Calculated properties

When Sc$_3$PdGa$_3$Si$_2$ (space group P$\bar{6}$2m, No. 189) is calculated with r²SCAN, the silicon electric field gradient (V$_{zz}$) is -3.52 ×10²¹ V/m² and the EFG asymmetry parameter η at the Si site is 0.00.

We ran r2SCAN-L on ordered Ga0.25Al0.25In0.5P0.25As0.75 (space group Pmm2, #25) and found that its ΔE$_{mix}$ vs. Pmm2 GaAl$_3$PAs$_3$ and Pmm2 GaIn$_3$PAs$_3$ is 10.72 meV/atom.